{"formula": "PuCm2O5", "sg": "R-3m, #166", "xc": "DFT (PBEsol)", "cell volume (hexagonal axes) [Å³]": 329.8, "number of atoms in the cell": 24}
{"formula": "NbW3AlN5", "sg": "P3m1, #156", "xc": "PW91", "unit cell volume [Å³]": 102.9, "number of formula units Z": 1, "volume per atom [Å³]": 10.29}